Simulation summary

Task: estimate the r²SCAN+rVV10 result for Ag8RuSb7S8 in P1.
Answer: shear modulus G 10 GPa and Young's modulus 27 GPa

Q: What does DFT (r2SCAN) give for LaNiPt2Al4 in #166?
A: The shear modulus G is 41.9 GPa, the Young's modulus is 112 GPa, the Poisson ratio (ν) is 0.33, the density is 8.25 g/cm³, the incompressibility K is 107 GPa and the elastic anisotropy index Aᵁ is 4.1.

Q: What does DFT (r2SCAN) give for CaCu2ZnGa in #44?
A: The shear modulus G is 16.3 GPa, the Young's modulus is 45.7 GPa, the Poisson ratio (ν) is 0.40, the density is 5.74 g/cm³, the incompressibility K is 74.9 GPa and the elastic anisotropy index Aᵁ is 3.5.

Task: estimate the DFT (r2SCAN) result for Ag2MgF8 in #14.
Answer: shear modulus G 18.3 GPa, Young's modulus 46.2 GPa, Poisson ratio (ν) 0.27, density 4.45 g/cm³, incompressibility K 31.4 GPa and elastic anisotropy index Aᵁ 2.6

Q: What does r²SCAN+U give for MnSnTeO6 in #150?
A: The shear modulus G is 66 GPa and the Young's modulus is 173 GPa.

Q: What does r²SCAN+rVV10 give for Sr4P2Se in #227?
A: The shear modulus G is 8.8 GPa, the Young's modulus is 24.3 GPa, the Poisson ratio (ν) is 0.38, the density is 3.17 g/cm³, the incompressibility K is 34.8 GPa and the elastic anisotropy index Aᵁ is 1.6.

Q: What does DFT (r2SCAN) give for Li4InF7 in #2?
A: The shear modulus G is 17 GPa and the Young's modulus is 43 GPa.

Task: estimate the DFT (r2SCAN) result for Pd3Ag2 in #166.
Answer: shear modulus G 49 GPa and Young's modulus 131 GPa

Task: estimate the DFT-PBEsol result for SrCu9Zn2 in #141.
Answer: shear modulus G 43 GPa and Young's modulus 115 GPa

Task: estimate the DFT (r2SCAN) result for ScNi3Ga2 in #194.
Answer: shear modulus G 71 GPa and Young's modulus 183 GPa

Task: estimate the DFT (r2SCAN) result for TaCrP4 in #8.
Answer: shear modulus G 105 GPa, Young's modulus 250 GPa, Poisson ratio (ν) 0.19, density 6.73 g/cm³, incompressibility K 131 GPa and elastic anisotropy index Aᵁ 0.31

Task: estimate the DFT (r2SCAN) result for Sc6ZnTe2 in #189.
Answer: shear modulus G 48.2 GPa, Young's modulus 119 GPa, Poisson ratio (ν) 0.23, density 4.88 g/cm³, incompressibility K 72.8 GPa and elastic anisotropy index Aᵁ 0.24